DFT results

BiK3As2 [C2] was studied in r2SCAN meta-GGA, where its unit-cell volume equals 1703 Å³, its number of atoms in the cell equals 48 and its volume per atom equals 35.48 Å³.
Within MACE-MPA-0 (machine-learned potential), In3TiCu2O6 [C2/m] is found to have a unit-cell volume (48 atoms) of 706.3 Å³ and a volume per atom of 14.71 Å³.
Within GGA-PBE, double perovskite BiYBa2O6 is found to have a unit-cell volume (40 atoms) of 653.2 Å³.
Within MACE-MPA-0 (machine-learned potential), Pt3Ru5 [Amm2] is found to have a unit-cell volume (16 atoms) of 229.1 Å³.